First-principles data

Compound	Space group	Theory	Remark	ΔH_mix relative to PbSn5Se6 (C2/m) and PbSn5S6 (C2/m) [meV/atom]
PbSSe5Sn5	No. 8	DFT-PBEsol	doubtful: the cell and its end members may not have kept one structure	2.550